DFT results

La3AuGa3Ge2 (space group No. 189) / r²SCAN / Ge 4p partial density of states at the Fermi level per eV per Ge atom 0.29